Calculated properties

Within a search for surface states (r2SCAN), beta-Sr2SiO4 (P2_1/c) (face: (1 0 0)) is found to have a calculated part of the gap that surface states fill of 1.35 eV, a calculated reach of filled surface states into the gap of 0.19 eV and a calculated reach of empty surface states into the gap of 1.16 eV.